DFT results

La12AlGe8Si3 in Amm2
functional: r2SCAN
conventional cell volume (48 atoms): 1292 Å³

TiMo3N4 in Fmm2
functional: r2SCAN
conventional cell volume: 951.4 Å³
number of formula units Z: 12
volume per atom: 9.910 Å³

BaMgInSn2 in I-4m2
functional: MS2
conventional cell volume (10 atoms): 296.6 Å³

LaLuY2O6 in Pm
functional: PBEsol
conventional cell volume: 137.6 Å³
number of atoms in the cell: 10
volume per atom: 13.76 Å³

beta-Sb2Te3 in C2/m
functional: MACE-MPA-0+D3(BJ) (machine-learned potential)
conventional cell volume: 614.6 Å³
number of atoms in the cell: 20

corundum-type Mg4Ta2O9
functional: r2SCAN
conventional cell volume (Z = 2): 322.3 Å³

WMo3C4 in Pmm2
functional: TM
conventional cell volume (8 atoms): 82.46 Å³

magnesium scandium selenide spinel
functional: r2SCAN
conventional cell volume: 1393 Å³
number of atoms in the cell: 56